Computed values

Compound & Symmetry & Case & Method & Result \\
\hline
orthorhombic Ca-Pd-In compound CaPd₆In₆ & Immm & - & r²SCAN+SOC & electronic density of states near the Fermi level (within about 0.4 eV) 0.485 states/eV per atom \\
Ba4Zn4SiGePb2 & Imm2 & - & PBEsol & electronic density of states near the Fermi level (within about 0.4 eV) 0.421 states/eV per atom; isotropic shear modulus μ (Hill approximation) 25.55 GPa; Hill-averaged Young's modulus 63.44 GPa; Γ-point frequency of the computational cell's topmost phonon branch 233.6 1/cm; enthalpy of mixing ΔH_mix from the P-6m2 end members Ba₂Zn₂SiPb and Ba₂Zn₂GePb -0.192 meV atom⁻¹; Poisson's ratio (Voigt–Reuss–Hill average) 0.241 \\
triclinic trizinc diantimonide (Zn₃Sb₂) & P-1 & - & PBEsol & electronic density of states near the Fermi level (within about 0.4 eV) 0.090 states/eV per atom \\
orthorhombic V-Cr-W compound V₃Cr₂W₇ & Immm & +1.2% biaxial strain in the (100) plane & PBEsol & electronic density of states near the Fermi level (within about 0.4 eV) 0.525 states/eV per atom; E(ε) − E(0) 5.708 meV atom⁻¹; avg. in-plane stress (+ = tension) 5.228 GPa \\
rhombohedral aluminum titanium carbide Al₄Ti₃C₆ & R-3m & - & r2SCAN & electronic density of states near the Fermi level (within about 0.4 eV) 0.154 states/eV per atom \\
Ti5Cu3 & P4/mmm & - & EV93 & electronic density of states near the Fermi level (within about 0.4 eV) 0.918 states/eV per atom \\
hexagonal Mn-Al compound Mn₃Al₁₀ & P6₃/mmc & Re dopant on a Mn site (Re_Mn), 1 in 6 & PBEsol & electronic density of states near the Fermi level (within about 0.4 eV) 0.487 states/eV per atom; spin polarisation near the Fermi level 7.93 %; total spin moment per cell 3.664 Bohr magnetons; largest on-site spin moment 0.968 Bohr magnetons \\
Ta4Co7Ag & R-3m & - & r²SCAN+rVV10 & electronic density of states near the Fermi level (within about 0.4 eV) 1.060 states/eV per atom; spin polarisation near the Fermi level -1.94 %; largest on-site spin moment 1.635 Bohr magnetons \\